compound	space group	theory	remark	result
LuSeCl	Pmmn	r²SCAN+D4	-	net magnetic moment 0.00 μB per formula unit
RbHgInF6	Pmmm, #47	r²SCAN+rVV10	-	net magnetic moment 0.00 μB per formula unit
NaMg4Pd5	P4/mmm	GGA-PBEsol	-	total spin moment per formula unit 0.00 μB
SnNbS2	R-3m	GGA-PBE	-	magnetic moment 0.00 μB/formula unit
Ca5GeP2	P2_1/m, #11	r2SCAN meta-GGA	-	magnetic moment 0.00 μB/formula unit
C38-type manganese aluminum germanide	-	WC	-	magnetic moment per formula unit 1.76 μB
La2NiMnO6	P21/m	r²SCAN+U	-	total spin moment 0.00 μB per formula unit
PbCrO2	P4/mmm, #123	PBEsol+U	-	net moment 0.00 μB/formula unit
Rb2PuO2Br4	C2/m, #12	r2SCAN meta-GGA	-	total magnetic moment 2.00 μB/formula unit
Ti5TaCo4	P4/mmm	GGA-PBEsol	-	magnetic moment per formula unit 1.84 μB
La12Co6Sn	Im-3, #204	r2SCAN meta-GGA	the magnetic order is undecided	total spin moment per formula unit 0.55 μB
Li2SrRu2O7	I4/mmm	r2SCAN meta-GGA	-	net magnetic moment per f.u. 0.00 Bohr magnetons
Cr2Co3Ir3	Pm, #6	r2SCAN meta-GGA	-	magnetic moment per formula unit 1.41 μB
KYP4O12 (potassium yttrium polyphosphate)	C2/c, #15	r²SCAN+rVV10	-	net moment 0.00 μB/formula unit
Be4NbVN6	P1, #1	r2SCAN meta-GGA	-	net moment per formula unit 0.00 μB
Ag3InO6	R-3m, #166	r2SCAN meta-GGA	-	magnetic moment per formula unit 0.00 μB
BeZnGe2As4	P-42c	r2SCAN meta-GGA	-	net magnetic moment 0.00 μB per formula unit
Ba2FeNbO6 (BFN)	Pmm2, #25	r2SCAN meta-GGA	another spin order may be lower	magnetic moment 4.72 μB per formula unit
Al6F19	P1, #1	r2SCAN meta-GGA	-	net magnetic moment 0.00 μB per formula unit
BaPtH4	P4/m, #83	r²SCAN+rVV10	-	net moment per formula unit 0.00 μB
FeCoNi2	Fm-3m	GGA-PBEsol	another spin order may be lower	net magnetic moment 5.65 μB per formula unit
L12 FePd3	Pm-3m, #221	r2SCAN meta-GGA	-	total spin moment 4.45 μB/formula unit
CaAuGaO4	C2/c, #15	r2SCAN meta-GGA	-	net magnetic moment 0.00 μB per formula unit
KTl(CN)4 (potassium tetracyanothallate(III))	I4_1/a, #88	r2SCAN meta-GGA	-	net magnetic moment per f.u. 0.00 Bohr magnetons
BaCu2(AsO4)2	P-1	r2SCAN meta-GGA	-	magnetic moment per formula unit 0.00 μB
NiPSe3 (nickel phosphorus triselenide)	C2/m, #12	GAM	not the ground state	net magnetic moment 1.75 μB per formula unit
CaPdAs	Pnma, #62	r2SCAN meta-GGA	-	net magnetic moment per f.u. 0.00 Bohr magnetons
MoWFe2Ga4Ge4	I-42m, #121	GGA-PBE	another spin order may be lower	magnetic moment 4.85 μB per formula unit
CaTiSiO5	C2/c	r²SCAN+U	-	magnetic moment 0.00 μB/formula unit
Rb4LaNp3O12	C2/m, #12	r²SCAN+U	-	net magnetic moment 0.00 μB per formula unit
MnAl4	I4/m, #87	HSE12s	other calculations of this phase find no net moment	magnetic moment 3.96 μB/formula unit
Bi2RuAlO6	Fm-3m, #225	DFT-LDA	doubtful	magnetic moment 0.00 μB/formula unit